Calculated properties

Task: estimate the r²SCAN result for AlH3 in R-3c.
Answer: volume of the unit cell (hexagonal axes, 24 atoms) 197.5 Å³ and volume per atom 8.228 Å³